[r2SCAN] (001)-oriented CeRuB2 surface [Pnma], 2 B termination above 2 B and, on the other side, Ce termination above Ru: mean surface energy γ = 2.39 J m-2, tensile surface stress averaged over both faces and all in-plane directions = 0.4 N/m
[r2SCAN+rVV10] C3H6N7NaO2 [C2/c], (11-2) surface, ending in H (out of Na2H6) over H2O (out of CH2NO2), N (out of HN2), N, C (out of CN2), CN, 2 N (out of CN2), HN (out of HN2), CHNO2 (out of CH2NO2) and Na2H6 and, on the other side, ending in H (out of CH2NO2) over N (out of HN2), N, C (out of CN2), CN, 2 N (out of CN2), HN (out of HN2), CNO (out of CH2NO2), Na2H5 (out of Na2H6), CH2NO2, HN2, N, CN2, CN, CN, CN2, N, HN2, CH2NO2 and Na2H6: mean surface energy γ = 0.27 J m-2, occupied surface-state energy referenced to the valence band top = 0.44 eV, tensile surface stress averaged over both faces and all in-plane directions = 0.1 N/m
[r2SCAN] HfVGe [P4/nmm], (101) surface, ending in Hf over Hf and, on the other side, ending in V over 2 Ge: mean surface energy γ = 2.59 J m-2, tensile surface stress averaged over both faces and all in-plane directions = 1.3 N/m
[r2SCAN] (100)-oriented CuAu-type InGaP2 surface, InP termination above GaP and, on the other side, GaP termination above InP: mean surface energy γ = 0.77 J m-2, bulk CBM minus lowest unoccupied surface-state energy = 0.23 eV, tensile surface stress averaged over both faces and all in-plane directions = 0.5 N/m